{"compound": "HgZnS2", "space_group": "R3m", "system": "+1% biaxial strain in the (0001) plane", "method": "PBE+D3(BJ)", "energy relative to the unstrained cell [meV/atom]": 1.110, "mean in-plane stress, positive in tension [GPa]": 0.985}
{"compound": "Hf₂RuNi", "space_group": "P4/mmm", "system": "+2% equibiaxial strain in (001), other strain components zero", "method": "DFT-PBEsol", "remark": "doubtful", "energy relative to the unstrained cell [meV/atom]": 16.12}
{"compound": "GaBAs2", "space_group": "P-4m2", "system": "-2% biaxial strain in the (001) plane", "method": "MS2", "energy relative to the unstrained cell [meV/atom]": 9.708, "mean in-plane stress, positive in tension [GPa]": -4.330}
{"compound": "Ti₂TaVSi₄", "space_group": "Pmmm", "system": "uniaxial strain ∥ [100]: -1.2%", "method": "PET-OMat-S (machine-learned potential)", "energy relative to the unstrained cell [meV/atom]": 0.915, "uniaxial stress, positive in tension [GPa]": -1.655}
{"compound": "zinc-blende AlAs", "space_group": "F-43m", "system": "+0.75% uniaxial strain along [111]", "method": "GFN1-xTB (tight binding)", "energy relative to the unstrained cell [meV/atom]": 0.349, "uniaxial stress, positive in tension [GPa]": 0.713}
{"compound": "zinc-blende ZnSe", "space_group": "F-43m", "system": "+2% biaxial strain in the (001) plane, other dimensions held", "method": "DFT-r2SCAN", "energy relative to the unstrained cell [meV/atom]": 7.867, "mean in-plane stress, positive in tension [GPa]": 2.604}
{"compound": "B₃N₂As", "space_group": "I4̄m2", "system": "uniaxial strain ∥ [100]: -1%", "method": "GFN1-xTB (tight binding)", "energy relative to the unstrained cell [meV/atom]": 1.464, "uniaxial stress, positive in tension [GPa]": -5.739}
{"compound": "wurtzite InAs", "system": "+2% equibiaxial strain in (0001), other strain components zero", "method": "GFN1-xTB (tight binding)", "energy relative to the unstrained cell [meV/atom]": 7.926, "mean in-plane stress, positive in tension [GPa]": 2.157}
{"compound": "perovskite KMgF₃", "system": "(001) plane strained biaxially by +0.8%", "method": "r²SCAN+rVV10", "energy relative to the unstrained cell [meV/atom]": 0.523, "mean in-plane stress, positive in tension [GPa]": 1.397}
{"compound": "Y4MnCuTi2O12", "space_group": "P-1", "system": "-4.5% biaxial strain in the (001) plane", "method": "MACE-MPA-0 (machine-learned potential)", "energy relative to the unstrained cell [meV/atom]": 36.27, "mean in-plane stress, positive in tension [GPa]": -10.41}
{"compound": "GaP", "system": "+2.4% equibiaxial strain in (001), other strain components zero", "method": "PET-OMAD-S (machine-learned potential)", "energy relative to the unstrained cell [meV/atom]": 12.10, "mean in-plane stress, positive in tension [GPa]": 3.836}
{"compound": "MgZnSiO4", "space_group": "C2/m", "system": "-3% uniaxial strain along [010]", "method": "DFT-PBE", "energy relative to the unstrained cell [meV/atom]": 2.574, "uniaxial stress, positive in tension [GPa]": -2.778}
{"compound": "Ir", "system": "(001) plane strained biaxially by -1.5%", "method": "GFN1-xTB (tight binding)", "energy relative to the unstrained cell [meV/atom]": 8.323, "mean in-plane stress, positive in tension [GPa]": -6.212}
{"compound": "rock-salt YAs", "space_group": "Fm3̄m", "system": "(001) plane strained biaxially by -1.5%", "method": "DFT-r2SCAN", "energy relative to the unstrained cell [meV/atom]": 7.549, "mean in-plane stress, positive in tension [GPa]": -3.402}
{"compound": "SnSiGe2", "space_group": "Pmm2", "system": "-3% biaxial strain in the (010) plane", "method": "PET-OMAD-S (machine-learned potential)", "energy relative to the unstrained cell [meV/atom]": 16.76, "mean in-plane stress, positive in tension [GPa]": -3.540}
{"compound": "hcp Lu", "system": "uniaxial strain ∥ [0001]: -2%", "method": "PET-OMAD-S (machine-learned potential)", "energy relative to the unstrained cell [meV/atom]": 3.068, "uniaxial stress, positive in tension [GPa]": -1.821}
{"compound": "zinc-blende InP", "space_group": "F-43m", "system": "-2.4% uniaxial strain along [111]", "method": "Vashishta (force field)", "energy relative to the unstrained cell [meV/atom]": 4.248, "uniaxial stress, positive in tension [GPa]": -2.192}
{"compound": "Ag₂Al₃", "space_group": "P3̄m1", "system": "uniaxial strain ∥ [0001]: -1.5%", "method": "PET-OMat-S (machine-learned potential)", "energy relative to the unstrained cell [meV/atom]": 1.342, "uniaxial stress, positive in tension [GPa]": -1.621}
{"compound": "fluorite CdF₂", "system": "(001) plane strained biaxially by +1.6%", "method": "DFT (LDA)", "energy relative to the unstrained cell [meV/atom]": 3.781, "mean in-plane stress, positive in tension [GPa]": 3.348}
{"compound": "Hf₂SnSiO₈", "space_group": "I4̄m2", "system": "uniaxial strain ∥ [110]: +2.4%", "method": "PET-OMAD-S (machine-learned potential)", "energy relative to the unstrained cell [meV/atom]": 2.733, "uniaxial stress, positive in tension [GPa]": 3.130}
{"compound": "WMoS₂Se₂", "space_group": "P3m1", "system": "uniaxial strain ∥ [112̄0]: +2%", "method": "PBE+D3(BJ)", "energy relative to the unstrained cell [meV/atom]": 4.434, "uniaxial stress, positive in tension [GPa]": 3.819}
{"compound": "cubic BaZrO3", "space_group": "Pm-3m", "system": "+2.4% biaxial strain in the (110) plane, other dimensions held", "method": "PET-MAD-S 1.6+D3(BJ) (machine-learned potential)", "energy relative to the unstrained cell [meV/atom]": 18.62, "mean in-plane stress, positive in tension [GPa]": 7.969}
{"compound": "BeTe", "space_group": "F-43m", "system": "+3.6% biaxial strain in the (110) plane", "method": "PBE+D4", "energy relative to the unstrained cell [meV/atom]": 23.56, "mean in-plane stress, positive in tension [GPa]": 4.574}
{"compound": "half-Heusler HfNiSn", "system": "(001) plane strained biaxially by +1.2%", "method": "DFT-PBEsol", "energy relative to the unstrained cell [meV/atom]": 4.655, "mean in-plane stress, positive in tension [GPa]": 3.386}
{"compound": "Ga₄PBi₂Sb", "space_group": "I4̄2m", "system": "uniaxial strain ∥ [001]: +1.5%", "method": "PET-MAD-S 1.6 (machine-learned potential)", "energy relative to the unstrained cell [meV/atom]": 1.109, "uniaxial stress, positive in tension [GPa]": 0.816}
{"compound": "ZnSiN₂", "space_group": "R3m", "system": "(0001) plane strained biaxially by -0.75%", "method": "SevenNet-l3i5+D3(BJ) (machine-learned potential)", "energy relative to the unstrained cell [meV/atom]": 1.510, "mean in-plane stress, positive in tension [GPa]": -3.107}
{"compound": "c-BN", "system": "(111) plane strained biaxially by -2%", "method": "PET-OMat-S (machine-learned potential)", "energy relative to the unstrained cell [meV/atom]": 15.59, "mean in-plane stress, positive in tension [GPa]": -21.85}
{"compound": "ScAlN2", "space_group": "P4/nmm", "system": "+0.8% biaxial strain in the (001) plane", "method": "DFT-r2SCAN", "energy relative to the unstrained cell [meV/atom]": 1.494, "mean in-plane stress, positive in tension [GPa]": 3.197}
{"compound": "Zn₄GeSiO₈", "space_group": "I4̄", "system": "uniaxial strain ∥ [100]: +1.5%", "method": "rigid-ion Morse (force field)", "energy relative to the unstrained cell [meV/atom]": 0.530, "uniaxial stress, positive in tension [GPa]": 0.974}
{"compound": "Ge₃Si", "space_group": "P3m1", "system": "-4.5% equibiaxial strain in (0001), other strain components zero", "method": "GFN1-xTB (tight binding)", "energy relative to the unstrained cell [meV/atom]": 61.45, "mean in-plane stress, positive in tension [GPa]": -10.22}
{"compound": "Au₂S", "space_group": "Pn3̄m", "system": "(001) plane strained biaxially by -1%", "method": "MACE-MPA-0 (machine-learned potential)", "energy relative to the unstrained cell [meV/atom]": -0.045, "mean in-plane stress, positive in tension [GPa]": 0.025}
{"compound": "L12 MgAg₃", "system": "(001) plane strained biaxially by -1.6%", "method": "DFT-r2SCAN", "remark": "doubtful", "energy relative to the unstrained cell [meV/atom]": 1.851}